* MgSe2 in Pnnm: PET-OMAD-S (machine-learned potential) volume of the conventional unit cell (6 atoms) 136.2 Å³
* Cd4SSe2Te in R3m: LDA volume of the conventional unit cell (hexagonal axes) 675.4 Å³, number of formula units Z 3
* Hf2ZrPbO8 in I-4: r²SCAN unit cell volume 278.7 Å³, number of formula units Z 2
* Li3AlTe3 in P1: r²SCAN+rVV10 volume of the conventional unit cell 733.3 Å³, number of formula units Z 4, volume per atom 26.19 Å³
* NbW2MoSe8 in P3m1: r²SCAN+rVV10 cell volume V (Z = 1) 252.3 Å³, volume per atom 21.03 Å³
* Si2GeO6 in C222: LDA conventional cell volume 253.3 Å³, number of formula units Z 2, volume per atom 14.07 Å³
* Mg3Ni2F12 in Cmmm: r²SCAN+U volume of the unit cell 375.0 Å³, number of atoms in the cell 34, volume per atom 11.03 Å³
* orthorhombic calcium hafnium oxide in Pnma: r²SCAN cell volume (Z = 4) 253.8 Å³
* BaCuBi in I41md: PBEsol cell volume V (Z = 4) 354.1 Å³
* Ni2Al in Cmc21: MACE-MPA-0 (machine-learned potential) volume of the conventional unit cell 143.9 Å³, number of formula units Z 4, volume per atom 12.00 Å³
* Ta5Mo4Co in P4/mmm: EAM (force field) cell volume V 163.1 Å³, number of formula units Z 1
* La11Se8S8 in P-4: r²SCAN cell volume V (Z = 1) 716.0 Å³